DFT results

We ran r²SCAN+U and HSE06 on Zn2MnTaO6 (P1) (remark: signs depend on the cell's orientation) and found that its e31 component of the piezoelectric stress tensor is 0.99 C/m², its e32 component of the piezoelectric stress tensor is 0.77 C/m², its e33 component of the piezoelectric stress tensor is -0.93 C/m², its e34 component of the piezoelectric stress tensor is -0.37 C/m², its e35 component of the piezoelectric stress tensor is -0.17 C/m² and its e36 component of the piezoelectric stress tensor is -0.11 C/m².

We ran r2SCAN meta-GGA on BeSnN2 (Pna21) (remark: signs depend on the cell's orientation) and found that its e15 component of the piezoelectric stress tensor is 0.28 C/m², its e24 component of the piezoelectric stress tensor is 0.19 C/m², its e31 component of the piezoelectric stress tensor is 0.30 C/m², its e32 component of the piezoelectric stress tensor is 0.50 C/m² and its e33 component of the piezoelectric stress tensor is -0.93 C/m².

We ran r2SCAN meta-GGA on rhombohedral Ca3SiO5 (R3m) (remark: signs depend on the cell's orientation) and found that its e15 component of the piezoelectric stress tensor is 0.17 C/m², its e22 component of the piezoelectric stress tensor is 0.14 C/m², its e31 component of the piezoelectric stress tensor is 0.31 C/m² and its e33 component of the piezoelectric stress tensor is -0.70 C/m².

When Bi6TiV2O16 (C2) is calculated with r2SCAN meta-GGA (remark: signs depend on the cell's orientation), the e34 component of the piezoelectric stress tensor is 1.15 C/m² and the e36 component of the piezoelectric stress tensor is -0.66 C/m².

We ran r2SCAN meta-GGA on BaMgTe2O7 (Ama2) (remark: signs depend on the cell's orientation) and found that its e15 component of the piezoelectric stress tensor is 0.19 C/m², its e24 component of the piezoelectric stress tensor is -0.12 C/m², its e31 component of the piezoelectric stress tensor is -0.28 C/m², its e32 component of the piezoelectric stress tensor is -0.06 C/m² and its e33 component of the piezoelectric stress tensor is 0.86 C/m².

We ran r2SCAN meta-GGA on Cd5(BO3)3F (Cm) (remark: signs depend on the cell's orientation) and found that its e11 component of the piezoelectric stress tensor is 0.33 C/m², its e12 component of the piezoelectric stress tensor is 0.61 C/m², its e13 component of the piezoelectric stress tensor is 0.04 C/m², its e15 component of the piezoelectric stress tensor is 0.03 C/m², its e24 component of the piezoelectric stress tensor is 0.27 C/m² and its e26 component of the piezoelectric stress tensor is 0.78 C/m².

When Sn2ClF3 (P213) is calculated with r2SCAN meta-GGA (remark: signs depend on the cell's orientation), the e14 component of the piezoelectric stress tensor is -0.39 C/m².

We ran r2SCAN meta-GGA on InB5O8(OH)2 (C2) (remark: signs depend on the cell's orientation) and found that its e34 component of the piezoelectric stress tensor is -0.03 C/m² and its e36 component of the piezoelectric stress tensor is -0.15 C/m².